DFT results

We ran hybrid DFT (HSE06) on a nearest-neighbor Mg_{B}–B_{N} pair in hexagonal BN (remark: B_N–Mg_B(-3) has rearranged away from the named sites; B_N–Mg_B(-3) may not be converged) and found that its (-1/-3) CTL above the VBM is 5.10 eV and its (-1/-3) CTL below the CBM is 0.45 eV.

We ran DFT (r2SCAN) on Ti8Al2C3N3 (P-3m1) and found that its volume is 11.7 Å³ per atom.

When Rb2TlCrBr6 (P21/c) is calculated with r²SCAN+U+rVV10, the effective mass of holes at 4° to the a-axis is 1.6 mₑ, the valence-band hole effective mass at an angle of 4° to the reciprocal axis c* is 3.1 mₑ and the b-axis hole effective mass is 3.9 mₑ.

When ordered Mg0.2Cd0.2Hg0.6S (R3m) ((10-10) in-plane biaxial strain of -3%) is calculated with DFT (PBEsol) (remark: doubtful: the gap is so narrow that the bands may be crossed or inverted), the calculated E_gap is 0.06 eV.